{"formula": "Y₃RhPd₂InSn₂", "sg": "Amm2", "xc": "r2SCAN meta-GGA", "electric field gradient Vzz at In [×10²¹ V/m²]": -6.27, "asymmetry parameter of the electric field gradient at In": 0.46, "In quadrupolar coupling constant CQ (absolute value) [MHz]": 117, "highest nuclear quadrupole resonance frequency of indium [MHz]": 19.2, "electric field gradient Vzz at Sn [×10²¹ V/m²]": -5.20, "asymmetry parameter of the electric field gradient at Sn": 0.35}
{"formula": "TlAg₂SbCl₆", "sg": "R3̄", "xc": "r2SCAN+rVV10 shifted to the HSE06 gap", "direct absorption edge (α = 1 μm⁻¹) [eV]": 3.40, "calculated absorption onset energy minus bandgap [eV]": 0.20, "direct absorption edge (α = 10 μm⁻¹) [eV]": 3.51, "589 nm absorption coefficient due to k-conserving transitions [per μm]": 0.00, "η_max of an ideal 0.5 μm thick solar cell (direct transitions only) [%]": 1.6}